orthorhombic LaGaOS2 (space group Pbcm, orthorhombic) | r2SCAN+rVV10 | unit cell volume (20 atoms): 366.6 Å³ | volume per atom: 18.33 Å³
rhombohedral sodium yttrium sulfide (space group R3m, rhombohedral) | DFT (PBEsol) | conventional cell volume (hexagonal axes, 12 atoms): 271.2 Å³
monoclinic Hg2SSe (space group Cm, monoclinic) | PET-OMat-S (machine-learned potential) | unit cell volume: 231.3 Å³ | number of formula units Z: 2
Ga4As3P (space group P-43m) | PBE+D3(BJ) | volume of the unit cell: 180.0 Å³ | number of formula units Z: 1
trigonal AlTiN (aluminum titanium nitride) (space group P3m1, trigonal) | DFT (r2SCAN) | conventional cell volume (78 atoms): 954.7 Å³
monoclinic SnGeS2Te2 (space group Pm, monoclinic) | PBE+D3(BJ) | unit-cell volume: 150.3 Å³ | number of formula units Z: 1
orthorhombic Sc3Co2Ge3 (scandium cobalt germanide) (space group Cmcm, orthorhombic) | r2SCAN+rVV10 | unit-cell volume: 522.2 Å³ | number of atoms in the cell: 32 | volume per atom: 16.32 Å³
rhombohedral In2Ga3Al2P7 (indium gallium aluminum phosphide) (space group R3m, rhombohedral) | DFT (r2SCAN) | unit cell volume (hexagonal axes): 918.1 Å³ | number of formula units Z: 3
trigonal dicalcium silicate (space group P-3m1, trigonal) | DFT (r2SCAN) | unit cell volume: 182.1 Å³ | number of formula units Z: 2
hexagonal NbSSe (space group P63mc, hexagonal) | optB88-vdW | cell volume V (Z = 2): 129.8 Å³
tetragonal ScPt5Sb (scandium platinum antimonide) (space group P4/mmm, tetragonal) | DFT (PBEsol) | cell volume V: 119.0 Å³ | number of formula units Z: 1 | volume per atom: 17.00 Å³
tetragonal CuAl2Se4 (copper aluminum selenide) (space group I-42m, tetragonal) | rMS-RPBEl | unit cell volume (14 atoms): 338.3 Å³
SrCu2Sb2 (space group P4/nmm) | SevenNet-0 (machine-learned potential) | unit cell volume: 227.2 Å³ | number of atoms in the cell: 10
orthorhombic Pd6AlBi intermetallic (space group Amm2, orthorhombic) | PET-OMat-S (machine-learned potential) | unit cell volume: 780.7 Å³ | number of atoms in the cell: 48
hexagonal ScLu3Zr2 intermetallic (space group P-62m, hexagonal) | DFT (PBEsol) | unit-cell volume (Z = 1): 149.0 Å³ | volume per atom: 24.83 Å³
Na4SrTe2F2 (space group P4/mmm) | rev-vdW-DF2 | unit cell volume (9 atoms): 285.8 Å³ | volume per atom: 31.76 Å³